Calculated properties

Compound; Symmetry; Case; Theory; Remark; Result
Al2TeSe2; P1; at the lattice parameters of Ga2TeSe2; DFT-PBEsol; doubtful; hole mass (harmonic mean over directions) 0.455 m_e
amorphous Si82Y18 oxynitride with 15% N; -; -; DFT-HSE06; a learned potential made the glass; theoretical gap with tail states 4.921 eV
ZnAlON; Pca2_1; temperature: 300 K; DFT-r2SCAN; -; "cubic forces at classical thermal displacements percent of harmonic 15; four phonon percent of heat carrying phonons scattering 5; tunnelling percent of conductivity 1"
Pb2Cd2S3Se; R-3m; +3.6% shear deformation between [1-100] and [0001]; DFT-PBEsol; -; lowest optical phonon at the zone centre (negative if imaginary) 44.75 cm⁻¹